Computed values

| formula | space group | functional | remark | d15 coefficient [pC/N] | d22 coefficient [pC/N] | d31 coefficient [pC/N] | d33 coefficient [pC/N] |
|---|---|---|---|---|---|---|---|
| CdInAsS | R3m | r2SCAN+rVV10 and r2SCAN | signs depend on the cell's orientation | 2.2 | 1.4 | 0.9 | -3.1 |